Ir2Sc3Zn [P4/mmm, tetragonal]; vdW-DF3-opt1; mean atomic volume 17 Å³/atom